Within EAM (force field), W<sub>5</sub>Mo<sub>3</sub> (R32, #155) is found to have a volume of the unit cell (hexagonal axes) of 398.6 Å³, a number of formula units Z of 3 and a volume per atom of 16.61 Å³. Within DFT-PBE, RuCoSi<sub>4</sub> (P4/mmm, #123) is found to have a unit cell volume of 83.44 Å³ and a number of atoms in the cell of 6. chromium mononitride (I4/mmm, #139) was studied in DFT-PBEsol, where its cell volume V equals 33.77 Å³ and its number of formula units Z equals 2. Within PET-OMat-S (machine-learned potential), Be<sub>2</sub>SnGeAs<sub>4</sub> (I-4, #82) is found to have a volume of the conventional unit cell of 345.0 Å³ and a number of formula units Z of 2. Within MACE-MPA-0 (machine-learned potential), Ba<sub>2</sub>LaSbO<sub>6</sub> (Fm-3m, #225) is found to have a unit cell volume (40 atoms) of 667.7 Å³. Within DFT (r2SCAN), Na<sub>7</sub>Ti<sub>16</sub>O<sub>32</sub> (I-42m, #121) is found to have a unit cell volume (110 atoms) of 1275 Å³. chalcopyrite AgFeSe<sub>2</sub> (I-42d, #122) was studied in DFT (r2SCAN), where its unit cell volume (Z = 4) equals 384.3 Å³. Na2HOCl (P21/m) was studied in PBEsol+D3, where its unit-cell volume equals 145.3 Å³, its number of atoms in the cell equals 10 and its volume per atom equals 14.53 Å³. Cs<sub>2</sub>Na<sub>2</sub>PBr (P4mm, #99) was studied in DFT-PBE, where its conventional cell volume (Z = 1) equals 220.4 Å³. Within DFT (r2SCAN), Ba<sub>16</sub>GdSc<sub>14</sub>AlO<sub>40</sub> (Pm, #6) is found to have a conventional cell volume (72 atoms) of 1127 Å³. Within PET-OMat-S (machine-learned potential), hafnium zirconate (Cmmm, #65) is found to have a unit cell volume (12 atoms) of 154.7 Å³ and a volume per atom of 12.89 Å³. In3GaO6 (R3) was studied in PET-MAD-S 1.6 (machine-learned potential), where its unit cell volume (hexagonal axes) equals 356.4 Å³ and its number of atoms in the cell equals 30. Within DFT (r2SCAN), LiCu<sub>2</sub>Se<sub>2</sub> (P-42<sub>1</sub>m, #113) is found to have a unit cell volume of 178.2 Å³, a number of formula units Z of 2 and a volume per atom of 17.82 Å³. cubic potassium cadmium trifluoride was studied in DFT-PBEsol, where its cell volume V equals 84.03 Å³ and its number of atoms in the cell equals 5. Within DFT (r2SCAN), AuPH (C2/c) is found to have a cell volume of 742.1 Å³, a number of atoms in the cell of 24 and a volume per atom of 30.92 Å³. Within DFT (r2SCAN), NiAs-type BaO (P63/mmc) is found to have a unit cell volume of 82.09 Å³, a number of atoms in the cell of 4 and a volume per atom of 20.52 Å³. Within hybrid DFT (HSE06), RbCsSc<sub>2</sub>S<sub>4</sub> (P-6m2, #187) is found to have a cell volume V of 200.5 Å³, a number of formula units Z of 1 and a volume per atom of 25.06 Å³. Within DFT (r2SCAN), Ca<sub>3</sub>Si (Pnma, #62) is found to have a conventional cell volume (16 atoms) of 508.5 Å³. Within r2SCAN+rVV10, KPbRhBr6 (P-31c) is found to have a cell volume V (18 atoms) of 590.9 Å³. Within PET-OMat-S (machine-learned potential), MgCdSe<sub>2</sub> (P4/mmm, #123) is found to have a unit cell volume of 89.89 Å³, a number of formula units Z of 1 and a volume per atom of 22.47 Å³. Hf<sub>2</sub>Zr<sub>4</sub>Ni<sub>3</sub>Ru<sub>3</sub> (I4/mmm, #139) was studied in SevenNet-l3i5 (machine-learned potential), where its volume of the conventional unit cell equals 410.3 Å³ and its number of formula units Z equals 2. Within DFT (r2SCAN), VRe (Imma) is found to have a unit-cell volume (8 atoms) of 110.6 Å³. K<sub>3</sub>LiGe<sub>2</sub>Si<sub>2</sub> (Pnma, #62) was studied in DFT (r2SCAN), where its unit cell volume equals 923.8 Å³ and its number of atoms in the cell equals 32. Within r2SCAN+rVV10, PtInS<sub>4</sub> (P-3, #147) is found to have a unit cell volume of 1640 Å³, a number of formula units Z of 12 and a volume per atom of 22.78 Å³. Rb<sub>3</sub>NaTh<sub>2</sub>S<sub>6</sub> (C2/m, #12) was studied in r2SCAN+rVV10, where its volume of the conventional unit cell equals 699.6 Å³, its number of atoms in the cell equals 24 and its volume per atom equals 29.15 Å³. Within r2SCAN+D3(BJ), CdHgZn<sub>2</sub>S<sub>4</sub> (I-4, #82) is found to have a unit cell volume (16 atoms) of 352.5 Å³. Within DFT (r2SCAN), LiZr<sub>2</sub>Ta<sub>2</sub>C<sub>3</sub>O<sub>2</sub> (P3m1, #156) is found to have a unit cell volume (Z = 1) of 116.8 Å³. rhombohedral ScCuO<sub>2</sub> was studied in rigid-ion Morse (force field), where its conventional cell volume (hexagonal axes) equals 152.7 Å³ and its number of formula units Z equals 3. Within DFT (LDA), C20H10Cl8O4 (P-1) is found to have a conventional cell volume of 494.2 Å³ and a number of atoms in the cell of 42. Within rev-vdW-DF2, Sc2NBr2 (R-3m) is found to have a cell volume (hexagonal axes) of 282.8 Å³ and a number of formula units Z of 3. Ta<sub>5</sub>P<sub>3</sub> (Pnma, #62) was studied in DFT (r2SCAN), where its conventional cell volume equals 992.6 Å³ and its number of atoms in the cell equals 64. Ba4In3GaBi4 (P3m1) was studied in PET-MAD-S 1.6 (machine-learned potential), where its unit-cell volume equals 440.6 Å³ and its number of atoms in the cell equals 12.